Simulation summary

CuAu-type GaInAs2, substitutional Sn on the In site adjacent to substitutional C on the As site, ordered alloy / r2SCAN / lowest calculated energy vs. the NN pair (charge 0, separation 4.8 Å) 0.05 eV / lowest calculated energy vs. the NN pair (charge 0, separation 4.91 Å) 0.04 eV
Cd2HgTe3 (Cmc21, orthorhombic), Te vacancy defect, 4a (0, 0.17, 0.37), allowed μ_i giving the lowest defect ΔH_f / r2SCAN+rVV10 with HSE06 band edges / formation energy with the Fermi level at midgap 1.47 eV